Calculated properties

| compound | symmetry | theory | result |
|---|---|---|---|
| B2 RuAl | Pm$\bar{3}$m, No. 221 | HSE06+D3 | cell volume 25.28 Å³; number of formula units Z 1 |
| imiterite (Ag$_2$HgS$_2$) | P2$_1$/c, No. 14 | PBEsol | unit cell volume (Z = 2) 196.9 Å³ |
| Li$_3$CuMo$_2$O$_8$ | R3, No. 146 | r²SCAN+U | volume of the conventional unit cell (hexagonal axes) 1716 Å³; number of formula units Z 9 |
| Sr$_5$ZrTi$_4$O$_{15}$ | R$\bar{3}$m, No. 166 | r²SCAN+rVV10 | volume of the conventional unit cell (hexagonal axes) 921.0 Å³; number of formula units Z 3 |
| A-site-ordered perovskite CaCu$_3$Cr$_4$O$_{12}$ | - | PBE+U | volume of the unit cell 401.6 Å³; number of formula units Z 2; volume per atom 10.04 Å³ |
| NiCuAl | Cmcm, No. 63 | vdW-DF3-opt1 | unit cell volume (Z = 4) 139.8 Å³ |
| Na3Sc2TiSe6 | P-3m1 | r²SCAN | cell volume V (12 atoms) 268.8 Å³; volume per atom 22.40 Å³ |
| LaCO | C2/m, No. 12 | MACE-MPA-0 (machine-learned potential) | cell volume V 210.6 Å³; number of formula units Z 4 |
| SnO$_2$ | P3$_1$21, No. 152 | PBEsol | volume of the unit cell (9 atoms) 148.4 Å³; volume per atom 16.49 Å³ |
| InAlTe$_2$ | R$\bar{3}$m, No. 166 | r²SCAN | unit cell volume (hexagonal axes) 345.2 Å³; number of formula units Z 3; volume per atom 28.76 Å³ |
| CuAu-ordered InGaP$_2$ | - | PET-OMAD-S (machine-learned potential) | unit cell volume 90.58 Å³; number of formula units Z 1 |
| MgHgTe$_2$ | I$\bar{4}$2d, No. 122 | r²SCAN | cell volume 553.6 Å³; number of formula units Z 4 |